First-principles data

- Ca<sub>3</sub>IrO<sub>6</sub> (space group R-3): HSE06 hybrid DFT calculated least direct gap 2.25 eV
- Na2Ga2GeO6 (space group C2/m): r2SCAN meta-GGA calculated least direct gap 4.36 eV
- Mg<sub>2</sub>S<sub>4</sub>SeZn<sub>3</sub> (space group Cm): HSE06 hybrid DFT calculated least direct gap 3.35 eV, calculated band gap with spin-orbit coupling 3.31 eV
- BaCeN2 (space group P63/mmc): HSE06 hybrid DFT calculated least direct gap 1.45 eV
- LaAu(CO3)2 (space group C2/c): HSE06 hybrid DFT calculated least direct gap 5.20 eV, calculated band gap with spin-orbit coupling 4.99 eV, calculated least direct gap with spin-orbit coupling 4.99 eV
- CsFeAlH6 (space group C2/m): HSE06 hybrid DFT calculated least direct gap 3.87 eV, calculated band gap with spin-orbit coupling 3.83 eV
- CaO<sub>7</sub>Si<sub>2</sub>V (space group C2): HSE06 hybrid DFT calculated least direct gap 3.30 eV
- CuSe<sub>4</sub>TiZr (space group Imma): HSE06 hybrid DFT calculated least direct gap 0.35 eV
- Ba<sub>2</sub>PaS<sub>6</sub>Sc (space group P2<sub>1</sub>/c): r²SCAN+rVV10 calculated least direct gap 2.14 eV, calculated band gap with spin-orbit coupling 1.92 eV
- CaGeH<sub>2</sub>O<sub>4</sub> (space group Cc): r2SCAN meta-GGA calculated least direct gap 4.70 eV
- yttrium orthovanadate (space group I4<sub>1</sub>/amd): r²SCAN+U calculated least direct gap 3.37 eV; vs expt.: optical gap 4.0 eV (absorption edge, approximate)
- C<sub>6</sub>H<sub>4</sub>Cl<sub>2</sub>O<sub>2</sub>S (space group P2<sub>1</sub>/c): r²SCAN+rVV10 calculated least direct gap 3.36 eV
- Se<sub>8</sub>TlV<sub>5</sub> (space group Cm): r2SCAN meta-GGA calculated least direct gap 0.21 eV, calculated band gap with spin-orbit coupling 0.13 eV
- Li<sub>2</sub>NaPaS<sub>4</sub> (space group P2/m): r2SCAN meta-GGA calculated least direct gap 1.75 eV, calculated band gap with spin-orbit coupling 1.52 eV
- O<sub>6</sub>PoTi<sub>2</sub> (space group C2): r²SCANh calculated least direct gap 3.40 eV, calculated band gap with spin-orbit coupling 2.36 eV, density 5.92 g/cm³, energy above competing phases 3 meV/atom
- Au<sub>3</sub>Bi<sub>2</sub>Cs<sub>3</sub> (space group P2<sub>1</sub>/m): HSE06 hybrid DFT calculated least direct gap 1.54 eV, calculated band gap with spin-orbit coupling 1.52 eV
- Pb<sub>5</sub>RaS<sub>6</sub> (space group C2/m): HSE06 hybrid DFT calculated least direct gap 1.62 eV, calculated band gap with spin-orbit coupling 1.13 eV, calculated least direct gap with spin-orbit coupling 1.13 eV
- C<sub>12</sub>H<sub>15</sub>N<sub>7</sub>O<sub>2</sub> (space group P2<sub>1</sub>/m): r²SCAN+rVV10 calculated least direct gap 3.36 eV
- YCrW2O8 (space group P2/c): HSE06 hybrid DFT calculated least direct gap 0.89 eV
- Br<sub>8</sub>In<sub>3</sub>Tl<sub>3</sub>V (space group R-3m): r²SCAN+U+rVV10 calculated least direct gap 1.60 eV, calculated band gap with spin-orbit coupling 1.48 eV
- Cu<sub>2</sub>MnSSnTe<sub>3</sub> (space group Cm): HSE06 hybrid DFT calculated least direct gap 0.87 eV, calculated band gap with spin-orbit coupling 0.81 eV
- Cd<sub>2</sub>F<sub>9</sub>MnRb<sub>3</sub> (space group P-3m1): r²SCAN+U calculated least direct gap 2.68 eV
- F<sub>8</sub>Na<sub>3</sub>W (space group C2/c): HSE06 hybrid DFT calculated least direct gap 3.85 eV
- K3PaSe8 (space group I-42m): HSE06 hybrid DFT calculated least direct gap 2.17 eV, calculated band gap with spin-orbit coupling 1.99 eV, calculated least direct gap with spin-orbit coupling 2.02 eV